CuAu-ordered InGaP2 (space group P-4m2) by r2SCANh => unit-cell volume 91.00 Å³, number of formula units Z 1
Cs2Zn3ScF12 (space group R-3m, No. 166) by DFT-r2SCAN => unit-cell volume (hexagonal axes) 858.6 Å³, number of atoms in the cell 54
In3BiO7 (space group Cmcm, No. 63) by DFT-PBEsol => unit-cell volume (44 atoms) 564.4 Å³
PdSi2 (space group Fm-3m, No. 225) by PET-OMat-S (machine-learned potential) => unit-cell volume 195.3 Å³, number of atoms in the cell 12
CdIn2S4 (cadmium thioindate) (space group Fd-3m, No. 227) by DFT-r2SCAN => unit-cell volume (56 atoms) 1302 Å³
Sc3PtGa2 (space group P4/mmm, No. 123) by DFT-r2SCAN => unit-cell volume (Z = 1) 110.1 Å³
NaDySSe (space group R3m, No. 160) by DFT-r2SCAN => unit-cell volume (hexagonal axes, 12 atoms) 288.6 Å³
LaCuF4 (space group P4/mmm, No. 123) by DFT-r2SCAN => unit-cell volume 86.51 Å³, number of atoms in the cell 6
PbSnSeTe (space group P2/m) by DFT (LDA) => unit-cell volume 229.9 Å³, number of formula units Z 2
C15 ZrMn2 (space group Fd-3m, No. 227) by rSCAN (remark: doubtful) => unit-cell volume (Z = 8) 352.4 Å³, volume per atom 14.68 Å³
Mo4SSe3Te4 (space group Cm, No. 8) by rev-vdW-DF2 => unit-cell volume 544.2 Å³, number of atoms in the cell 24
rock-salt yttrium mononitride (space group Fm-3m, No. 225) by WC => unit-cell volume (8 atoms) 114.8 Å³
ScS2 (space group Pa-3, No. 205) by DFT-PBE => unit-cell volume (Z = 4) 246.2 Å³, volume per atom 20.52 Å³
L11 NiCu by PET-OMat-S (machine-learned potential) => unit-cell volume (hexagonal axes, 6 atoms) 66.99 Å³
AlPSSe3 (space group P1, No. 1) by DFT-r2SCAN => unit-cell volume 155.0 Å³, number of atoms in the cell 6
PbGe3 (space group P3m1, No. 156) by DFT-r2SCAN => unit-cell volume 214.9 Å³, number of formula units Z 2, volume per atom 26.86 Å³
ZrNbAl6 (space group C2/m, No. 12) by DFT-r2SCAN => unit-cell volume (16 atoms) 265.3 Å³
BaCa2Au4 (space group Immm, No. 71) by DFT-r2SCAN => unit-cell volume (14 atoms) 372.7 Å³
ordered CdSe0.5Te0.5 (space group P3m1, No. 156) by DFT (LDA) => unit-cell volume 122.2 Å³, number of atoms in the cell 4
Al5N4 (space group P-3m1) by DFT-r2SCAN => unit-cell volume 82.44 Å³, number of formula units Z 1
GeAs (space group R3m) by optB86b-vdW => unit-cell volume (hexagonal axes, 12 atoms) 289.8 Å³
Zr2GaC (space group P6_3/mmc, No. 194) by WC => unit-cell volume 133.0 Å³, number of formula units Z 2
PdPtS4 (space group Fdd2) by DFT-PBEsol => unit-cell volume (48 atoms) 826.0 Å³, volume per atom 17.21 Å³
Y6AsPSe4 (space group C2/m) by PET-OMAD-S (machine-learned potential) => unit-cell volume 550.2 Å³, number of atoms in the cell 24